{"formula": "RhTiSbO6", "sg": "P42nm", "case": "temperature: 300", "xc": "r²SCAN", "lattice thermal conductivity in its best direction at 300 K by the Boltzmann equation in r2SCAN [W/(m K)]": 21.48, "mean lattice thermal conductivity with one isotope of each element at 300 K by the Boltzmann equation in r2SCAN [W/(m K)]": 20.62, "share of the heat-carrying phonons' scattering that is by four-phonon collisions at 300 K by the Boltzmann equation in r2SCAN [%]": 3.2, "free path beyond which half of the heat is carried at 300 K by the Boltzmann equation in r2SCAN [nm]": 90.9, "lattice thermal conductivity along a at 300 K by the Boltzmann equation in r2SCAN [W/(m K)]": 19.90, "lattice thermal conductivity along b at 300 K by the Boltzmann equation in r2SCAN [W/(m K)]": 19.90}
{"formula": "BaLa2ZnTe5", "sg": "I4/mcm", "case": "temperature: 300", "xc": "r²SCAN", "lattice thermal conductivity in its best direction at 300 K by the Boltzmann equation in r2SCAN [W/(m K)]": 0.45, "mean lattice thermal conductivity with one isotope of each element at 300 K by the Boltzmann equation in r2SCAN [W/(m K)]": 0.42, "share of the heat-carrying phonons' scattering that is by four-phonon collisions at 300 K by the Boltzmann equation in r2SCAN [%]": 17.8, "free path beyond which half of the heat is carried at 300 K by the Boltzmann equation in r2SCAN [nm]": 5.9, "lattice thermal conductivity along a at 300 K by the Boltzmann equation in r2SCAN [W/(m K)]": 0.45, "lattice thermal conductivity along b at 300 K by the Boltzmann equation in r2SCAN [W/(m K)]": 0.45}
{"formula": "Bi2Mg4O9", "sg": "P-3c1", "xc": "r²SCAN", "lattice thermal conductivity in its best direction at 300 K by the Boltzmann equation in r2SCAN [W/(m K)]": 9.13}
{"formula": "monoclinic HfO2", "xc": "r²SCAN", "lattice thermal conductivity in its best direction at 300 K by the Boltzmann equation in r2SCAN [W/(m K)]": 13.83}
{"formula": "orthorhombic La2TiO5", "case": "temperature: 300", "xc": "r²SCAN+rVV10", "lattice thermal conductivity in its best direction at 300 K by the Boltzmann equation in r2SCAN [W/(m K)]": 4.46, "mean lattice thermal conductivity with one isotope of each element at 300 K by the Boltzmann equation in r2SCAN [W/(m K)]": 2.83, "share of the heat-carrying phonons' scattering that is by four-phonon collisions at 300 K by the Boltzmann equation in r2SCAN [%]": 15.4, "free path beyond which half of the heat is carried at 300 K by the Boltzmann equation in r2SCAN [nm]": 15.6, "lattice thermal conductivity along a at 300 K by the Boltzmann equation in r2SCAN [W/(m K)]": 1.99, "lattice thermal conductivity along b at 300 K by the Boltzmann equation in r2SCAN [W/(m K)]": 4.46}
{"formula": "ZnGa2GeN4", "sg": "I-42m", "case": "temperature: 300", "xc": "r²SCAN", "lattice thermal conductivity in its best direction at 300 K by the Boltzmann equation in r2SCAN [W/(m K)]": 91.82, "mean lattice thermal conductivity with one isotope of each element at 300 K by the Boltzmann equation in r2SCAN [W/(m K)]": 97.98, "share of the heat-carrying phonons' scattering that is by four-phonon collisions at 300 K by the Boltzmann equation in r2SCAN [%]": 3.0, "free path beyond which half of the heat is carried at 300 K by the Boltzmann equation in r2SCAN [nm]": 352.9, "lattice thermal conductivity along a at 300 K by the Boltzmann equation in r2SCAN [W/(m K)]": 86.88, "lattice thermal conductivity along b at 300 K by the Boltzmann equation in r2SCAN [W/(m K)]": 86.88}
{"formula": "YCu2ScTe4", "sg": "P3m1", "case": "temperature: 300", "xc": "r²SCAN+rVV10", "lattice thermal conductivity in its best direction at 300 K by the Boltzmann equation in r2SCAN [W/(m K)]": 3.78, "mean lattice thermal conductivity with one isotope of each element at 300 K by the Boltzmann equation in r2SCAN [W/(m K)]": 3.42, "share of the heat-carrying phonons' scattering that is by four-phonon collisions at 300 K by the Boltzmann equation in r2SCAN [%]": 13.0, "free path beyond which half of the heat is carried at 300 K by the Boltzmann equation in r2SCAN [nm]": 49.6, "lattice thermal conductivity along a at 300 K by the Boltzmann equation in r2SCAN [W/(m K)]": 3.78, "lattice thermal conductivity along b at 300 K by the Boltzmann equation in r2SCAN [W/(m K)]": 3.78}
{"formula": "Cs2HgZn2SnTe6", "sg": "C2/c", "case": "temperature: 300", "xc": "r²SCAN+rVV10", "lattice thermal conductivity in its best direction at 300 K by the Boltzmann equation in r2SCAN [W/(m K)]": 0.38, "mean lattice thermal conductivity with one isotope of each element at 300 K by the Boltzmann equation in r2SCAN [W/(m K)]": 0.33, "share of the heat-carrying phonons' scattering that is by four-phonon collisions at 300 K by the Boltzmann equation in r2SCAN [%]": 22.2, "free path beyond which half of the heat is carried at 300 K by the Boltzmann equation in r2SCAN [nm]": 17.3, "lattice thermal conductivity along a at 300 K by the Boltzmann equation in r2SCAN [W/(m K)]": 0.38, "lattice thermal conductivity along b at 300 K by the Boltzmann equation in r2SCAN [W/(m K)]": 0.37}
{"formula": "Be2B2O5", "sg": "Imm2", "case": "temperature: 300", "xc": "r²SCAN", "lattice thermal conductivity in its best direction at 300 K by the Boltzmann equation in r2SCAN [W/(m K)]": 141.72, "mean lattice thermal conductivity with one isotope of each element at 300 K by the Boltzmann equation in r2SCAN [W/(m K)]": 81.52, "share of the heat-carrying phonons' scattering that is by four-phonon collisions at 300 K by the Boltzmann equation in r2SCAN [%]": 3.0, "free path beyond which half of the heat is carried at 300 K by the Boltzmann equation in r2SCAN [nm]": 70.5, "lattice thermal conductivity along a at 300 K by the Boltzmann equation in r2SCAN [W/(m K)]": 141.72, "lattice thermal conductivity along b at 300 K by the Boltzmann equation in r2SCAN [W/(m K)]": 45.83}
{"formula": "ZnBe2Te3", "sg": "I-4m2", "case": "temperature: 300, grain: 20", "xc": "r²SCAN", "lattice thermal conductivity in its best direction at 300 K by the Boltzmann equation in r2SCAN [W/(m K)]": 23.46, "mean lattice thermal conductivity with one isotope of each element at 300 K by the Boltzmann equation in r2SCAN [W/(m K)]": 22.86, "share of the heat-carrying phonons' scattering that is by four-phonon collisions at 300 K by the Boltzmann equation in r2SCAN [%]": 8.4, "free path beyond which half of the heat is carried at 300 K by the Boltzmann equation in r2SCAN [nm]": 115.2, "lattice thermal conductivity along a at 300 K by the Boltzmann equation in r2SCAN [W/(m K)]": 23.46, "lattice thermal conductivity along b at 300 K by the Boltzmann equation in r2SCAN [W/(m K)]": 23.46}
{"formula": "spinel CdIn2O4", "xc": "r²SCAN", "lattice thermal conductivity in its best direction at 300 K by the Boltzmann equation in r2SCAN [W/(m K)]": 16.51}
{"formula": "Na2Se2", "sg": "P63/mmc", "xc": "r²SCAN", "lattice thermal conductivity in its best direction at 300 K by the Boltzmann equation in r2SCAN [W/(m K)]": 1.38}
{"formula": "Sr2In2SnS7", "sg": "P21/m", "xc": "r²SCAN+rVV10", "lattice thermal conductivity in its best direction at 300 K by the Boltzmann equation in r2SCAN [W/(m K)]": 3.34}
{"formula": "schafarzikite-type ZnSb2O4", "case": "temperature: 300", "xc": "r²SCAN", "lattice thermal conductivity in its best direction at 300 K by the Boltzmann equation in r2SCAN [W/(m K)]": 2.76, "mean lattice thermal conductivity with one isotope of each element at 300 K by the Boltzmann equation in r2SCAN [W/(m K)]": 1.98, "share of the heat-carrying phonons' scattering that is by four-phonon collisions at 300 K by the Boltzmann equation in r2SCAN [%]": 23.0, "free path beyond which half of the heat is carried at 300 K by the Boltzmann equation in r2SCAN [nm]": 7.1, "lattice thermal conductivity along a at 300 K by the Boltzmann equation in r2SCAN [W/(m K)]": 1.55, "lattice thermal conductivity along b at 300 K by the Boltzmann equation in r2SCAN [W/(m K)]": 1.55}
{"formula": "MgAl10O16", "sg": "Cm", "case": "temperature: 300", "xc": "r²SCAN", "lattice thermal conductivity in its best direction at 300 K by the Boltzmann equation in r2SCAN [W/(m K)]": 24.99, "mean lattice thermal conductivity with one isotope of each element at 300 K by the Boltzmann equation in r2SCAN [W/(m K)]": 22.98, "share of the heat-carrying phonons' scattering that is by four-phonon collisions at 300 K by the Boltzmann equation in r2SCAN [%]": 2.1, "free path beyond which half of the heat is carried at 300 K by the Boltzmann equation in r2SCAN [nm]": 122.3, "lattice thermal conductivity along a at 300 K by the Boltzmann equation in r2SCAN [W/(m K)]": 23.82, "lattice thermal conductivity along b at 300 K by the Boltzmann equation in r2SCAN [W/(m K)]": 24.98}
{"formula": "LiAl2AsS2", "sg": "I-4m2", "case": "temperature: 300", "xc": "r²SCAN", "lattice thermal conductivity in its best direction at 300 K by the Boltzmann equation in r2SCAN [W/(m K)]": 44.86, "mean lattice thermal conductivity with one isotope of each element at 300 K by the Boltzmann equation in r2SCAN [W/(m K)]": 34.48, "share of the heat-carrying phonons' scattering that is by four-phonon collisions at 300 K by the Boltzmann equation in r2SCAN [%]": 10.5, "free path beyond which half of the heat is carried at 300 K by the Boltzmann equation in r2SCAN [nm]": 154.7, "lattice thermal conductivity along a at 300 K by the Boltzmann equation in r2SCAN [W/(m K)]": 44.86, "lattice thermal conductivity along b at 300 K by the Boltzmann equation in r2SCAN [W/(m K)]": 44.86}